## scandium(III) nitride [#225]
DFT-r2SCAN results
volume of the unit cell: 91.61 Å³
number of formula units Z: 4

## PbPtF8 [C2]
DFT-r2SCAN results
volume of the unit cell: 267.2 Å³
number of atoms in the cell: 20

## thallium monofluoride [#129]
r2SCAN+rVV10 results
volume of the unit cell: 81.40 Å³
number of atoms in the cell: 4
volume per atom: 20.35 Å³

## Mo1 Os3 Ti4 [#229]
DFT-r2SCAN results
volume of the unit cell: 237.1 Å³
number of formula units Z: 2

## Al2 Ga2 P1 Sb3 [#8]
DFT-r2SCAN results
volume of the unit cell (16 atoms): 427.9 Å³
volume per atom: 26.74 Å³

## Cd2 S1 Se1 [#122]
r2SCAN+D4 results
volume of the unit cell: 427.9 Å³
number of formula units Z: 4

## Zr4GaO2S [P-6m2]
DFT-PBEsol results
volume of the unit cell: 119.0 Å³
number of atoms in the cell: 8

## Cs1 Rb1 Se1 Zn1 [#216]
DFT-r2SCAN results
volume of the unit cell: 597.2 Å³
number of atoms in the cell: 16

## YPt3P [P4mm]
DFT-r2SCAN results
volume of the unit cell: 86.74 Å³
number of atoms in the cell: 5

## Cd4 Hg2 Se5 Te1 [#156]
DFT-r2SCAN results
volume of the unit cell (Z = 1): 362.3 Å³

## Cd1 Se1 Te1 Zn1 [#160]
Stillinger-Weber (force field) results
volume of the unit cell (hexagonal axes, 12 atoms): 336.9 Å³

## Co5 Ir2 [#12]
DFT-PBEsol results
volume of the unit cell (14 atoms): 157.4 Å³
volume per atom: 11.24 Å³

## Cu2 Ni1 Ti1 [#11]
DFT-HSE06 results
volume of the unit cell: 100.9 Å³
number of formula units Z: 2

## Ge1 O8 Si1 Ti2 [#44]
PET-OMat-S (machine-learned potential) results
volume of the unit cell (24 atoms): 235.0 Å³

## copper ditelluride [#58]
DFT-HSE06 results
volume of the unit cell: 150.6 Å³
number of formula units Z: 2

## Cd31 Se32 W1 [#221]
DFT-r2SCAN results
volume of the unit cell: 1468 Å³
number of formula units Z: 1